DFT results

Mn13Fe2 (space group No. 2) / PBEsol+DMFT at 600 K with a fixed double counting / magnetic-ion share of the DMFT DOS at the gap edge where that share is smaller (0 if gapless or if a wide band sets the gap): 0.00 %